crystal	symmetry	theory	result
monoclinic Ga2S3	Cc	AM05	unit cell volume 439.8 Å³; number of formula units Z 4; volume per atom 21.99 Å³
Ag8Pt	I4/mmm	DFT (r2SCAN)	volume of the unit cell (Z = 2) 305.5 Å³
Al3ZnLi4	P-4m2	DFT (r2SCAN)	conventional cell volume 122.2 Å³; number of formula units Z 1
Zn2MgO3	Cc	rigid-ion Morse (force field)	volume of the unit cell 282.6 Å³; number of formula units Z 4